First-principles data

Q: What does r2SCAN meta-GGA give for Ag2FeZr6 (P-62m)?
A: The Zr 4d partial density of states at the Fermi level per eV per Zr atom is 1.05, the Fe 3d partial density of states at the Fermi level per eV per Fe atom is 0.69 and the Ag 4d partial density of states at the Fermi level per eV per Ag atom is 0.097.

Task: estimate the r2SCAN+rVV10 result for SiGe(110) covered by MoB(001) (remark: this method failed a lab check: work of separation).
Answer: interfacial work of separation 2.59 J m⁻²

Task: estimate the r2SCAN meta-GGA result for PdAgNa2O4 (P2/m).
Answer: V/N 12.0 Å3/atom

Q: What does r2SCAN meta-GGA give for TiBi2O5 (Cmc2_1) (at 300 K)?
A: The cutoff frequency for 50% of the phonon heat transport in 100 nm grains is 53 cm^-1 and the cutoff frequency for 90% of the phonon heat transport in 100 nm grains is 533 cm^-1.